Calculated properties

compound	symmetry	method	result
Y6ScTe8	Fm-3m	r2SCAN+rVV10	unit cell volume 1816 Å³; number of formula units Z 4
HfMoN₂	P3̄m1, #164	r2SCAN meta-GGA	unit cell volume 43.60 Å³; number of formula units Z 1; volume per atom 10.90 Å³
WSi2N4	P-6m2	r2SCANh	unit cell volume 295.1 Å³; number of formula units Z 4
Au₃SiTl	Pm3̄m, #221	r2SCAN meta-GGA	unit cell volume (Z = 1) 113.9 Å³
L10 FeNi	P4/mmm, #123	BLYP	unit cell volume 23.54 Å³; number of formula units Z 1
Zr3N4	C2/m	PET-OMAD-S (machine-learned potential)	unit cell volume (Z = 2) 186.1 Å³; volume per atom 13.29 Å³
BrSbTe	P2₁/m, #11	MACE-MPA-0+D3(BJ) (machine-learned potential)	unit cell volume 202.8 Å³; number of formula units Z 2; volume per atom 33.79 Å³
F₃PbRb	R3c, #161	r2SCAN meta-GGA	unit cell volume (hexagonal axes) 615.9 Å³; number of formula units Z 6
GaF3	R-3c	DFT (PBEsol)	unit cell volume (hexagonal axes, 24 atoms) 281.2 Å³
AlCuF₇Na₂	Imma, #74	r2SCAN meta-GGA	unit cell volume (Z = 4) 521.0 Å³
Cd	Fm3̄m, #225	PET-OMat-S (machine-learned potential)	unit cell volume (4 atoms) 90.64 Å³
HfTiTl4Al6	I-42m	PET-MAD-S 1.6 (machine-learned potential)	unit cell volume 489.2 Å³; number of formula units Z 2; volume per atom 20.38 Å³